Simulation summary

compound & symmetry & system & functional & remark & result & expt. \\
\hline
orthorhombic La$_{4}$O$_{4}$(PO$_{4}$)Cl & Pmn2$_{1}$ & - & DFT (r2SCAN) & - & average partial charge on lanthanum by Bader partitioning 2.17 e; average partial charge on phosphorus by Bader partitioning 3.86 e; average partial charge on oxygen by Bader partitioning -1.46 e; average partial charge on chlorine by Bader partitioning -0.81 e & - \\
SrAg2Si2 & I4/mmm & Ba substituting for Sr, 1 in 5 & DFT-PBEsol & - & electronic DOS in a window of about ±0.4 eV centered on the Fermi energy 0.312 states/eV per atom & - \\
Y2SiO5 & C2/c & - & DFT (r2SCAN) & - & crystal density 4.18 g/cc; energy above the convex hull of competing phases 35 meV per atom; cohesive energy 7.01 eV per atom & Y2SiO5 (monoclinic C2/c): density = 4.44 g/cm³ (single crystal) \\
tetragonal Pb$_{4}$Zr$_{3}$O$_{10}$ & I4/mmm & on the lattice of Ba4Zr3O10 & hybrid DFT (HSE06) & - & computed minimum direct band gap 3.113 eV & - \\
SrCaZn2Si2 & P-3m1 & (11-20) surface, 8.4 Å film & DFT-PBEsol & doubtful: this method may have relaxed the cell to another structure than the given one & surface energy 1.1 J m-2 & - \\
tetragonal MnRh$_{2}$Al$_{3}$ & P4/mmm & - & PET-OMat-S (machine-learned potential) & - & Hill-averaged shear modulus G$_{H}$ 86.97 GPa; E$_{Hill}$ 219.0 GPa; stiffness matrix element C11 275.6 GPa; stiffness matrix element C12 115.8 GPa; stiffness matrix element C13 109.6 GPa; stiffness matrix element C33 176.9 GPa & - \\
orthorhombic CsKPt$_{3}$Se$_{4}$ & Fmm2 & - & BEEF-vdW & - & hole effective mass (harmonic mean over directions) 0.959 m₀; Hill-averaged shear modulus G$_{H}$ 6.34 GPa; E$_{Hill}$ 16.80 GPa; maximum zone-centre phonon frequency ω$_{max}$ of the modelled cell 219.4 1/cm; energy relative to the composition-weighted average of K$_{2}$Pt$_{3}$Se$_{4}$ and Cs$_{2}$Pt$_{3}$Se$_{4}$ in their Fmmm forms 6.616 meV per atom; ν$_{VRH}$ 0.326 & - \\
Li4WO5 & I4 & - & HSE06+BSE & - & binding energy of the lowest zero-momentum exciton 1.518 eV; photon energy of the first optically allowed exciton resonance 3.805 eV; BSE refractive index at 589 nm 2.086 & - \\
rubidium potassium indium iodide RbKIn2I4 & P2/m & - & r2SCAN+rVV10 shifted to the HSE06 gap & - & static refractive index n(0) 2.07; high-frequency dielectric constant ε$_{∞}$ 4.28; 589 nm refractive index 2.18; birefringence in the long-wavelength limit 0.013; birefringence (λ = 589 nm) 0.014; Abbe number V$_{d}$ 12 & - \\
tetragonal Sn$_{2}$GeSi & I$\bar{4}$2d & - & DFT (r2SCAN) & - & wavenumber of the most intense infrared band 343 1/cm; maximum IR mode intensity 90.0 km/mol; total integrated IR intensity 204 km/mol; highest longitudinal-optic (LO) polar mode frequency 344 1/cm & - \\
YPtSb & F-43m & - & r2SCAN with HSE06 band edges & - & p-type doping limit above the VBM -1.41 eV; n-type pinning energy below the conduction band minimum -0.55 eV & - \\
Bi24V2O41 & P222 & - & r2SCAN shifted to the HSE06 gap & - & index of refraction along a at a wavelength of 589 nm 2.44; index of refraction for b-polarized light (589 nm) 2.46; index of refraction for c-polarized light (589 nm) 2.41 & - \\
Ba3Y2O5F2 & I4/mmm & - & DFT (r2SCAN) & - & bulk modulus 92 GPa & - \\
MnPd3Au & C2/c & - & DFT (r2SCAN) & - & stiffness matrix element C$_{44}$ 45.8 GPa; stiffness matrix element C$_{55}$ 43.6 GPa; stiffness matrix element C$_{66}$ 60.2 GPa; stiffness matrix element C$_{15}$ 17.8 GPa; stiffness matrix element C$_{25}$ -23.1 GPa; stiffness matrix element C$_{35}$ -4.0 GPa & - \\
monoclinic NbNi$_{4}$P$_{16}$ & C2/c & - & DFT (r2SCAN) & - & bulk modulus 132 GPa & - \\
monoclinic KTlO & C2/m & (010) slab, 7.2 Å film & hybrid DFT (HSE06) & - & valence band maximum below the vacuum level 4.0 eV & - \\
tetragonal MgRh$_{4}$ZnAl$_{2}$ & P4/mmm & - & DFT (r2SCAN) & - & DOS(E$_{F}$) 0.26 per eV per atom & - \\
rhombohedral perovskite LaCuO$_{3}$ & - & -0.5% biaxial strain in the (10-10) plane & DFT-PBEsol & - & electronic DOS in a window of about ±0.2 eV centered on the Fermi energy 0.270 states/eV per atom; strain energy E$_{s}$ 0.365 meV per atom; average in-plane normal stress (+ tensile, − compressive) -1.160 GPa & - \\
monoclinic C$_{21}$H$_{17}$NO & Pc & - & r2SCAN+rVV10 & - & electron occupation of the 2p subshell per nitrogen atom 3.1; N 2p-band center vs. VBM (occupied states) -4.46 eV & - \\
monoclinic Y$_{4}$PtBi & P2$_{1}$/m & - & DFT (r2SCAN) & - & bulk modulus 58 GPa & - \\
K2TiMo3O12 & R-3m & - & DFT (r2SCAN) & - & potassium electric field gradient (V$_{zz}$) -0.061 ×10²¹ V/m²; η$_{Q}$(K) 0.00; magnitude of e²qQ/h at the K site 0.089 MHz; highest zero-field quadrupole resonance frequency of the K nuclei 0.044 MHz; titanium electric field gradient (V$_{zz}$) -0.87 ×10²¹ V/m²; η$_{Q}$(Ti) 0.00 & - \\
tetragonal SrNi$_{4}$B$_{4}$ & P4$_{2}$/n & - & DFT (r2SCAN) & - & mean Bader basin volume V$_{Bader}$ of Sr 15.8 Å3; mean Bader basin volume V$_{Bader}$ of Ni 11.2 Å3; mean Bader basin volume V$_{Bader}$ of B 9.2 Å3 & - \\
K3LaAc2S6 & C2/m & - & r2SCAN+rVV10 shifted to the HSE06 gap & - & n (λ = 589 nm, E at 35° to c) 2.10; index of refraction for b-polarized light (589 nm) 2.22; n(589 nm) at 49° from the a axis 2.22 & - \\
MgZnSe2 & P-4m2 & - & r2SCAN and r2SCAN+rVV10 & signs depend on the cell's orientation & bare electronic contribution to r$_{13}$ 1.32 pm/V; bare electronic contribution to r$_{51}$ 1.36 pm/V & - \\